compound; symmetry; theory; thermal expansion along c at 300 K by a learned potential [10⁻⁶/K]
cubic CeLuCo4 intermetallic; F-43m; a learned potential, quasi-harmonic to first order, on a structure that the potential relaxed and DFT didn't; 14.3